formula, space group, theory, result
Ta2MoAl7Co, "Cm, monoclinic", PET-OMat-S (machine-learned potential), unit cell volume 337.6 Å³; number of atoms in the cell 22
pyrite-type PtBi2, Pa-3, r2SCAN+rVV10, cell volume V 306.4 Å³; number of formula units Z 4
Zr4CN, "Cmmm, orthorhombic", r2SCAN+D3(BJ)-ATM, unit cell volume 198.1 Å³; number of formula units Z 2; volume per atom 16.51 Å³
FeCoNi6, Fm-3m, DFT (PBEsol), unit cell volume 336.1 Å³; number of atoms in the cell 32; volume per atom 10.50 Å³
Sc7InN8, "C2/m, monoclinic", PET-OMat-S (machine-learned potential), conventional cell volume 374.8 Å³; number of formula units Z 2
BAl4As4Sb, I-4m2, DFT-LDA, volume of the conventional unit cell (20 atoms) 429.9 Å³
Ga2AlAs2Sb, P3m1, PET-MAD-S 1.6 (machine-learned potential), unit cell volume 148.9 Å³; number of formula units Z 1
InGaAl2N4, "P-42m, tetragonal", DFT-LDA, conventional cell volume 92.70 Å³; number of formula units Z 1
Cs3AgAuI, I4/mmm, MACE-MPA-0+D3(BJ) (machine-learned potential), unit cell volume 1008 Å³; number of formula units Z 4
SrPd2As2, I4/mmm, revTPSS, conventional cell volume 195.2 Å³; number of atoms in the cell 10
Hf3TiFe4, P4/mmm, DFT (PBEsol), cell volume V 113.6 Å³; number of formula units Z 1
CuZnInSe3, "Cm, monoclinic", MACE-MPA-0+D3(BJ) (machine-learned potential), volume of the conventional unit cell 286.0 Å³; number of atoms in the cell 12
LaY2AlO6, "R3, rhombohedral", SevenNet-l3i5+D3(BJ) (machine-learned potential), conventional cell volume (hexagonal axes) 384.8 Å³; number of formula units Z 3; volume per atom 12.83 Å³
FeSbTe, "P21/c, monoclinic", r2SCAN meta-GGA, unit cell volume 246.0 Å³; number of formula units Z 4
Sr7Cu8SnO16, Cm, r2SCAN+U, conventional cell volume (Z = 2) 842.2 Å³
InGa2As3, "Imm2, orthorhombic", DFT (PBE), unit cell volume (Z = 2) 308.4 Å³
Ti2Fe2Rh2GaAl, "P-4m2, tetragonal", r2SCAN meta-GGA, cell volume 104.0 Å³; number of atoms in the cell 8
Ba4I5Cl3, "Pm, monoclinic", r2SCAN meta-GGA, conventional cell volume 462.8 Å³; number of formula units Z 1; volume per atom 38.56 Å³
Sc2TiMnAu8, "I4/mmm, tetragonal", r2SCAN+rVV10, volume of the conventional unit cell 415.9 Å³; number of formula units Z 2; volume per atom 17.33 Å³
CoInNi, P3m1, rSCAN, volume of the conventional unit cell (Z = 1) 43.86 Å³
CoNbF6, P-1, r2SCAN+U, cell volume V 110.7 Å³; number of formula units Z 1
Ga5SbAs4, "I-4m2, tetragonal", r2SCAN meta-GGA, unit cell volume 478.2 Å³; number of formula units Z 2
Sm(CO3)(OH), "P212121, orthorhombic", r2SCAN+rVV10, volume of the unit cell 288.4 Å³; number of formula units Z 4
BeAl2SiN4, "I-42m, tetragonal", r2SCAN meta-GGA, conventional cell volume (Z = 2) 150.5 Å³
InGaAlP3, "P3m1, trigonal", DFT (PBEsol), unit cell volume (Z = 1) 132.5 Å³
Mg4Cu, "I4/m, tetragonal", r2SCAN meta-GGA, conventional cell volume (Z = 2) 194.4 Å³
NaInH4, "R-3m, rhombohedral", PBEsol+D3(BJ), "cell volume (hexagonal axes, 18 atoms) 190.8 Å³"
Si3As2O9, P63/m, HSE06+D3, volume of the conventional unit cell (28 atoms) 366.2 Å³
BaMgNH, "P63mc, hexagonal", r2SCAN meta-GGA, conventional cell volume (Z = 2) 140.7 Å³
delta′-LiAl3, Pm-3m, BLYP, unit cell volume (Z = 1) 68.12 Å³; volume per atom 17.03 Å³
Hf3Ti2SnB8, "P-6m2, hexagonal", r2SCAN meta-GGA, unit-cell volume 152.6 Å³; number of formula units Z 1
Ti(CO3)2, Pa-3, r2SCAN+rVV10, conventional cell volume (Z = 4) 418.3 Å³; volume per atom 11.62 Å³